First-principles data

## CaRu<sub>3</sub>O<sub>12</sub> (space group R3c, #161)
r²SCAN results
energy above the convex hull: 134 meV/atom
cohesive energy per atom: 4.47 eV per atom
DOS at the Fermi level: 0.49 per eV per atom
bare Sommerfeld coefficient: 18.6 mJ/(mol K²)
density ρ: 2.98 g/cc

## LaRh<sub>2</sub>SnAs (space group P4/nmm, #129)
r²SCAN results
energy above the convex hull: 36 meV/atom
cohesive energy per atom: 5.13 eV per atom
DOS at the Fermi level: 0.42 per eV per atom
bare Sommerfeld coefficient: 4.90 mJ/(mol K²)
density ρ: 8.75 g/cc
E<sub>form</sub> (SOC): -0.944 eV per atom